When rhombohedral CdZn3Te4 in R3m, no. 160 (+4.5% [11-20] uniaxial strain) is calculated with evGW0@r2SCAN, the computed lowest direct bandgap is 2.095 eV.
When monoclinic TlGaSSe in C2/m, no. 12 (-1.5% [100] uniaxial strain) is calculated with LDA, the computed lowest direct bandgap is 0.720 eV.